First-principles data

At the r2SCAN level, NiSi64 in R-3m shows a bulk elastic modulus of 98 GPa. At the r2SCAN+rVV10 level, C₁₂H₁₄I₂N₂ in No. 14 shows an I quadrupolar coupling magnitude of 49.7 MHz and a highest ν_NQR(I) of 14.4 MHz.